DFT results

* stannite-type Cu2ZnSnSe4, n-type carriers: r2SCAN with spin–orbit coupling (remark: The undoped crystal's own electrons and holes change the coefficient by 10 μV/K or more up to 10¹⁸ per cm³ at 300 K, up to 10¹⁹ at 600 K and up to 10²⁰ at 900 K, and the second set's often at heavier doping and lower temperature too. Those values hang on the gap, and on giving electrons and holes the same relaxation time. r2SCAN usually makes a gap too narrow. HSE06 gives these bands a gap of 0.57 eV) Seebeck coefficient at 900 K and a carrier concentration of 1e+18 cm⁻³ -60 μV K⁻¹, Seebeck coefficient at 900 K and a carrier concentration of 1e+19 cm⁻³ -81 μV K⁻¹, Seebeck coefficient at 900 K and a carrier concentration of 1e+20 cm⁻³ -140 μV K⁻¹
* CeCr(BO3)2 (R-3): r2SCAN+U saturation magnetization 0.43 T